First-principles data

Crystal	Symmetry	Method	Result
TlSn3Te4	Cmmm	DFT-r2SCAN	ratio of the second-greatest to the greatest of the three principal plasma energies 0.99; share of sunlight that a flat surface absorbs 40 %; transmittance of daylight through a film 200 nm thick 0.00 %; plasmonic quality −ε1/ε2 at 555 nm 0.27; reflectance at 555 nm 65 %; contrast of the reflectance between polarisations at 555 nm 4 points
Zr3S	Cmcm	DFT-r2SCAN	ratio of the second-greatest to the greatest of the three principal plasma energies 0.98; share of sunlight that a flat surface absorbs 42 %; transmittance of daylight through a film 10 nm thick 21 %; plasmonic quality −ε1/ε2 at 633 nm 0.00; reflectance at 633 nm 56 %; contrast of the reflectance between polarisations at 633 nm 11 points
Co2Ge	Pnma	DFT-r2SCAN	ratio of the second-greatest to the greatest of the three principal plasma energies 0.85; share of sunlight that a flat surface absorbs 42 %; transmittance of daylight through a film 10 nm thick 24.5 %; plasmonic quality −ε1/ε2 at 555 nm 0.13; reflectance at 555 nm 55 %; contrast of the reflectance between polarisations at 555 nm 3 points
Ti8C4N	R-3m	DFT-r2SCAN	ratio of the second-greatest to the greatest of the three principal plasma energies 1; share of sunlight that a flat surface absorbs 48 %; transmittance of daylight through a film 200 nm thick 0.00 %; plasmonic quality −ε1/ε2 at 555 nm 0.00; reflectance at 555 nm 43 %; contrast of the reflectance between polarisations at 555 nm 4 points